Task: estimate the r2SCAN result for clinopyroxene CaGe₂O₆Zn (300 K).
Answer: median free path (heat carriers) 23 nm, median speed (heat carriers) 3.1 km/s and median lifetime (heat carriers) 6.7 ps

Q: What does HSE06+D3(BJ) give for monoclinic niobium molybdenum selenide (Nb₂MoSe₆) in No. 12?
A: The calculated band gap is 0.0 eV.

Task: estimate the r2SCAN+rVV10 result for rhombohedral thallium yttrium neptunium selenide (Tl₃Y₃NpSe₈) in No. 166.
Answer: electron density of states mass 6.9 m_e, effective density of conduction states at 300 K 4.6e+20 per cm³, distance to the next conduction band of its spin 0.01 eV, hole mass 0.37 m_e, hole density of states mass 0.40 m_e and effective density of valence states at 300 K 6.4e+18 per cm³

Q: What does r2SCAN+U+rVV10 shifted to the HSE06 gap give for monoclinic Br₅GeMnRb in No. 15?
A: The refractive index at long wavelengths is 2.00, the electronic permittivity is 4.02, the refractive index at 589 nm is 2.11, the birefringence at long wavelengths is 0.118, the birefringence at 589 nm is 0.170 and the Abbe number is 11.

Q: What does r2SCAN give for orthorhombic AsHNa₄O₅ in No. 62?
A: The quadrupole coupling size (As) is 18.4 MHz and the highest NQR line (As) is 9.34 MHz.

Q: What does HSE06+SOC give for conduction-band electrons in monoclinic barium tin oxide (BaSnO₂) in No. 14?
A: The highest power factor over relaxation time (with a coefficient of at least 100 microvolt per K, 300 K) is 4.1 ×10¹⁰ W/(m K² s).

Q: What does r2SCAN+rVV10 give for rhombohedral AsCd₂O₆Y in No. 146?
A: The calculated smallest direct gap is 2.522 eV.

Task: estimate the HSE06 result for cubic Co₄Fe₈Ge₃Si in No. 215 (remark: doubtful: it includes the strain energy of another functional's geometry).
Answer: energy of formation -0.1 eV per atom

Task: estimate the r2SCAN result for trigonal sodium gallium sulfide (NaGaS₂) in No. 164.
Answer: hole mass (harmonic mean over directions) 0.585 m_e

Task: estimate the HSE06 result for monoclinic Cl₂Co₂O₃Po in No. 11.
Answer: calculated band gap 4.0 eV

Task: estimate the r2SCAN+rVV10 result for tetragonal Zr-Al-Mn compound ZrAl₂Mn₃ in No. 123.
Answer: volume 16 Å³ per atom

Q: What does MACE-MPA-0 (machine-learned potential) give for Sn3Pb3Si4Ge2 in Cm?
A: The shear modulus (Hill average) is 14.37 GPa, the Young's modulus (Hill average) is 38.73 GPa, the highest zone-centre vibration of the computed cell is 284.4 cm⁻¹, the energy of mixing from Sn3Si2Ge and Pb3Si2Ge in the Imm2 structure is 16.46 meV/atom, the Poisson's ratio (Hill average) is 0.348 and the longitudinal speed of sound in a polycrystal is 3.237 km/s.